1. HfTaC2 (No. 129), (110) face, 11.3 Å film: r²SCAN ⟨d_NN⟩ 2.184 Å, extent of the slab's atomic coordinates along the surface normal 9.260 Å, shortest interatomic distance 2.061 Å
2. C15 NbCo2 (Fd-3m), -3.6% uniaxial strain along [111], other dimensions held: r²SCAN ⟨d_NN⟩ 2.429 Å, minimum distance from Co to its nearest neighbors 2.302 Å, maximum first-shell bond length around cobalt 2.358 Å
3. CdRuGa (No. 63), on the lattice of MgRuGa: r²SCAN ⟨d_NN⟩ 2.525 Å, mean bond length between the Cd site and its 14 nearest neighbours 2.917 Å
4. Zr2Al (No. 139), on the lattice of Ti2Al: r²SCAN ⟨d_NN⟩ 2.736 Å, mean bond length between the Zr site and its 8 nearest neighbours 2.809 Å
5. antiperovskite Sc3InN (No. 221), -3.6% uniaxial strain along [110], other dimensions held: r²SCAN ⟨d_NN⟩ 2.365 Å, minimum distance from Sc to its nearest neighbors 2.188 Å, maximum first-shell bond length around scandium 2.227 Å
6. TaZrN (No. 129), on the lattice of TaMoN: GGA-PBEsol ⟨d_NN⟩ 2.106 Å, d_avg (Zr site to first-shell neighbours) 2.159 Å
7. Fe4PtNi (No. 65), +1.6% biaxial strain in the (001) plane, other dimensions held: GGA-PBEsol ⟨d_NN⟩ 2.537 Å, minimum distance from Ni to its nearest neighbors 2.537 Å, maximum first-shell bond length around nickel 2.624 Å
8. AuPbBi (No. 156), on the lattice of AuSnBi: GGA-PBEsol ⟨d_NN⟩ 2.811 Å, mean bond length between the Pb site and its 3 nearest neighbours 2.834 Å
9. Mg2NbIr (No. 216), (110) face, 18.0 Å film: r²SCAN ⟨d_NN⟩ 2.691 Å, extent of the slab's atomic coordinates along the surface normal 18.28 Å, shortest interatomic distance 2.548 Å
10. MgPb2Se3 (No. 164), (10-10) face, 10.8 Å film: HSE ⟨d_NN⟩ 2.744 Å, extent of the slab's atomic coordinates along the surface normal 10.00 Å, shortest interatomic distance 2.440 Å
11. Rb2VF2Cl4 (C2/m), (110) surface, 16.8 Å film: HSE ⟨d_NN⟩ 2.337 Å, extent of the slab's atomic coordinates along the surface normal 14.69 Å, shortest interatomic distance 1.766 Å
12. CoPt4Ni3Si4 (No. 6), +3% biaxial strain in the (001) plane, other dimensions held: r²SCAN ⟨d_NN⟩ 2.325 Å, minimum distance from Ni to its nearest neighbors 2.218 Å, maximum first-shell bond length around nickel 2.958 Å
13. Mg3Pt2PdGa3 (P-62m), (10-10) surface, 12.0 Å film: r²SCAN ⟨d_NN⟩ 2.588 Å, extent of the slab's atomic coordinates along the surface normal 10.51 Å, shortest interatomic distance 2.493 Å
14. SrAu2GaAl (No. 119), on the lattice of SrPt2GaAl: r²SCAN ⟨d_NN⟩ 2.696 Å, mean bond length between the Au site and its 5 nearest neighbours 2.584 Å
15. tungstyl chloride (No. 9), atomically thin sheet, 1 layer: r2SCAN+rVV10 ⟨d_NN⟩ 1.973 Å, separation of the outermost nuclei along the surface normal 4.527 Å, lattice parameter a 3.867 Å, cell length b 7.629 Å
16. Ir4PtAl5 (No. 123), (110) face, 6.2 Å film: r²SCAN ⟨d_NN⟩ 2.576 Å, extent of the slab's atomic coordinates along the surface normal 4.359 Å, shortest interatomic distance 2.539 Å
17. MgZn3S3Te (No. 156), on the lattice of CdZn3S3Te: r²SCAN ⟨d_NN⟩ 2.419 Å, mean bond length between the Mg site and its 4 nearest neighbours 2.621 Å
18. C4H11NO2S (Pmn21), +2.25% shear strain between [100] and [001]: HSE06+D3 ⟨d_NN⟩ 1.155 Å, minimum distance from H to its nearest neighbors 1.018 Å, maximum first-shell bond length around hydrogen 1.091 Å
19. Sr3Sc2Cu2O5S2 (No. 139), on the lattice of Sr3Sc2Cu2O5Se2: HSE ⟨d_NN⟩ 2.297 Å, mean bond length between the S site and its 4 nearest neighbours 2.472 Å
20. Cs2PaF7 (C2/c), (001) surface, 7.0 Å film: r²SCAN ⟨d_NN⟩ 2.328 Å, extent of the slab's atomic coordinates along the surface normal 6.750 Å, shortest interatomic distance 2.115 Å
21. diantimony trisulfide (No. 14), +1.6% biaxial strain in the (010) plane, other dimensions held: r2SCAN+D3(BJ) ⟨d_NN⟩ 2.468 Å, minimum distance from Sb to its nearest neighbors 2.439 Å, maximum first-shell bond length around antimony 2.523 Å
22. Sr2WO4 (No. 139), +3% biaxial strain in the (100) plane, other dimensions held: r²SCAN ⟨d_NN⟩ 2.189 Å, minimum distance from W to its nearest neighbors 1.988 Å, maximum first-shell bond length around tungsten 2.142 Å
23. NbMnRuIr (No. 216), (110) face, 4.4 Å film: GGA-PBEsol ⟨d_NN⟩ 2.510 Å, extent of the slab's atomic coordinates along the surface normal 2.383 Å, shortest interatomic distance 2.423 Å
24. Ti3Cu7 (No. 12), on the lattice of Ti3Al7: GGA-PBEsol ⟨d_NN⟩ 2.712 Å, mean bond length between the Cu site and its 12 nearest neighbours 2.805 Å
25. LaIrGa3 (I4mm), (100) surface, 8.6 Å film: r²SCAN ⟨d_NN⟩ 2.603 Å, extent of the slab's atomic coordinates along the surface normal 6.884 Å, shortest interatomic distance 2.464 Å
26. hexagonal GeSb4Te7 (P-3m1), +1.5% uniaxial strain along [11-20], other dimensions held: r2SCAN+rVV10 ⟨d_NN⟩ 3.006 Å, minimum distance from Sb to its nearest neighbors 2.991 Å, maximum first-shell bond length around antimony 3.187 Å
27. Ce2In (No. 194), (11-20) face, 5.4 Å film: GGA-PBEsol ⟨d_NN⟩ 2.832 Å, extent of the slab's atomic coordinates along the surface normal 3.098 Å, shortest interatomic distance 2.645 Å
28. Rh5NiCu4 (P3m1), on the lattice of Co5NiCu4: GGA-PBEsol ⟨d_NN⟩ 2.424 Å, mean bond length between the Rh site and its 12 nearest neighbours 2.501 Å
29. WMoTe4 (No. 31), atomically thin sheet, 2 layers: r2SCAN+D3(BJ) ⟨d_NN⟩ 2.738 Å, separation of the outermost nuclei along the surface normal 11.26 Å, mean interlayer distance 7.133 Å
30. NbCoGe (No. 62), +2.25% uniaxial strain along [001], other dimensions held: r²SCAN ⟨d_NN⟩ 2.457 Å, minimum distance from Co to its nearest neighbors 2.352 Å, maximum first-shell bond length around cobalt 3.006 Å
31. HfIrGa (No. 216), on the lattice of HfIrSn: r²SCAN ⟨d_NN⟩ 2.739 Å, mean bond length between the Ga site and its 4 nearest neighbours 2.739 Å
32. AgInOS (P21/c), on the lattice of AgGaOS: GGA-PBEsol ⟨d_NN⟩ 2.278 Å, mean bond length between the In site and its 3 nearest neighbours 2.179 Å